Calculated properties

Crystal & Symmetry & Functional & Result \\
\hline
LaNiRhIn & No. 51 & r2SCAN meta-GGA & quadrupole coupling size (In) 183 MHz; highest NQR line (In) 30.1 MHz \\
SrLaRh2Al4 & No. 38 & r2SCAN meta-GGA & quadrupole coupling size (La) 49.3 MHz; highest NQR line (La) 10.1 MHz \\
CaZr2Pd3 & No. 123 & r2SCAN meta-GGA & quadrupole coupling size (Zr) 10.5 MHz; highest NQR line (Zr) 3.14 MHz \\
LaIr2Ge2 & No. 139 & r2SCAN meta-GGA & quadrupole coupling size (Ge) 25.7 MHz; highest NQR line (Ge) 4.29 MHz \\
CaIr2GaP & No. 129 & r2SCAN meta-GGA & quadrupole coupling size (Ga) 14.8 MHz; highest NQR line (Ga) 7.39 MHz; field gradient Vzz (P) -3.93 ×10²¹ V/m²; field gradient's asymmetry (P) 0.00 \\
Hf3NiAu2Zn3 & No. 189 & r2SCAN meta-GGA & quadrupole coupling size (Ni) 1.71 MHz; highest NQR line (Ni) 0.853 MHz; field gradient Vzz (Zn) 1.42 ×10²¹ V/m²; field gradient's asymmetry (Zn) 0.97; quadrupole coupling size (Zn) 4.19 MHz; highest NQR line (Zn) 1.11 MHz \\
CaAuInGa & Cmc21 & r2SCAN meta-GGA & quadrupole coupling size (In) 69.1 MHz; highest NQR line (In) 10.8 MHz; field gradient Vzz (Ga) 3.98 ×10²¹ V/m²; field gradient's asymmetry (Ga) 0.61; quadrupole coupling size (Ga) 16.4 MHz; highest NQR line (Ga) 8.71 MHz \\
BaSbP & No. 11 & r²SCAN+rVV10 & quadrupole coupling size (Sb) 504 MHz; highest NQR line (Sb) 151 MHz; field gradient Vzz (P) 11.3 ×10²¹ V/m²; field gradient's asymmetry (P) 0.24 \\
SrAlTcO5 & No. 15 & r2SCAN meta-GGA & quadrupole coupling size (Al) 2.50 MHz; highest NQR line (Al) 0.749 MHz; field gradient Vzz (Tc) 3.51 ×10²¹ V/m²; field gradient's asymmetry (Tc) 0.66; quadrupole coupling size (Tc) 10.9 MHz; highest NQR line (Tc) 1.76 MHz \\
VMoS4 & No. 187 & r²SCAN+rVV10 & quadrupole coupling size (Mo) 4.10 MHz; highest NQR line (Mo) 1.23 MHz \\
NH4TlCl4 & No. 88 & r²SCAN+rVV10 & quadrupole coupling size (Cl) 40.2 MHz; highest NQR line (Cl) 20.1 MHz \\
MnSiON & Pca21 & r2SCAN meta-GGA & quadrupole coupling size (N) 1.24 MHz; highest NQR line (N) 1.06 MHz \\
Cd2OBrF & No. 12 & r2SCAN meta-GGA & quadrupole coupling size (Br) 40.8 MHz; highest NQR line (Br) 22.2 MHz; field gradient Vzz (F) -4.53 ×10²¹ V/m²; field gradient's asymmetry (F) 0.51 \\
CsLiCeCl6 & No. 163 & r²SCAN+rVV10 & quadrupole coupling size (Cl) 6.66 MHz; highest NQR line (Cl) 3.53 MHz \\
CaLaAu2 & P21/m & r2SCAN meta-GGA & quadrupole coupling size (La) 33.6 MHz; highest NQR line (La) 7.13 MHz \\
Ni4CuGa3 & P4/mmm & r2SCAN meta-GGA & quadrupole coupling size (Cu) 10.5 MHz; highest NQR line (Cu) 5.27 MHz \\